Calculated properties

Calculations on Fr₂AgGaF₆ (space group Fm-3m) with r2SCAN yield a lowest q = 0 optical phonon frequency ν_opt (minus sign if imaginary) of 61.97 cm-1.
With r2SCAN, we obtain for Mg₄PdBi (space group C2/c) an ε″ (interband, 3 eV) of 13 and an ε″ (interband, 5 eV) of 3.6.
With r²SCAN + spin-orbit coupling, we obtain for hole-type charge carriers in InS (space group P-6m2) a Seebeck coefficient α for a doping density of 1e+18/cm³ at 600 K of 554 μV/K, a Seebeck coefficient α for a doping density of 1e+19/cm³ at 600 K of 357 μV/K and a Seebeck coefficient α for a doping density of 1e+20/cm³ at 600 K of 172 μV/K.
With PET-OMat-S (machine-learned potential), we obtain for Lu₂InSi₂ (space group Immm) a lowest q = 0 optical phonon frequency ν_opt (minus sign if imaginary) of 76.09 cm-1.
With r2SCAN, we obtain for CsCd₁₃ (space group Fm-3c) a mean Cs Bader volume of 35.2 Å3 and a mean Cd Bader volume of 23.3 Å3.
Calculations on La₈Sb₃As₃ (space group C2) with r²SCAN+rVV10 yield a mean La Bader volume of 25.0 Å3, a mean Sb Bader volume of 40.0 Å3 and a mean As Bader volume of 33.7 Å3.
With r²SCAN+rVV10, we obtain for Lu₂PoS₂ (space group Immm) a volume of 28.6 A^3/atom.
With r²SCAN+rVV10, we obtain for the (210) surface of Mg3CdSe4 (space group P-43m) (ending in half a plane of MgCd over 2 Se, from the bulk band edges) an E_vac − E_CBM of 3.91 eV.
Calculations on ErMoO4F (space group P21/c) with r²SCAN shifted to the HSE06 gap yield a long-wavelength refractive index of 1.96, an ion-clamped dielectric constant of 3.85, an optical constant n at 589 nm of 2.01, a static electronic birefringence of 0.069, a birefringence at a wavelength of 589 nm of 0.076 and a νd of 31.
With HISS+SOC, we obtain for the (100) surface of Pb4Se3Te (space group Imm2) (15.5 Å film) a surface ionization potential (IP) of 4.65 eV.
Calculations on a neutral Mg-on-Ge antisite (8-fold site) in BaMg4Ge3 (space group P4/mmm) (32-atom cell, from the pure elements) with optB86b-vdW (remark: doubtful: it includes the strain energy of another functional's geometry) yield an E_f of 2.15 eV.
Calculations on RbH2I3O9 (space group P1) with r²SCAN + spin-orbit coupling yield a hole-band spin splitting of 6 meV and a SOC-induced conduction-band spin splitting of 31 meV.
Calculations on a neutral vacant Mo site (VMo) in Ta₃W₃Mo (space group R3m) (pure-element reservoirs, 28-atom supercell) with SCAN+rVV10 (remark: doubtful: it includes the strain energy of another functional's geometry) yield an E_f of 5.13 eV.
With r²SCAN+rVV10, we obtain for Rb₂BeSnTe₄ (space group Fddd) an energy above the ground-state hull of 69 meV atom⁻¹, an E_coh of 3.06 eV per atom, a calculated density of 4.44 g cm⁻³ and a ΔHf (incl. SOC) of -0.676 eV per atom.
With r²SCAN+rVV10, we obtain for bilayer CuTe2Cl (remark: this method failed a lab check: normal stiffness) a normal interface stiffness (Knn) of 59.8 GPa/nm.
Calculations on MoVC (space group Cmmm) with PET-MAD-S 1.6 (machine-learned potential) yield a lowest q = 0 optical phonon frequency ν_opt (minus sign if imaginary) of -114.3 cm-1.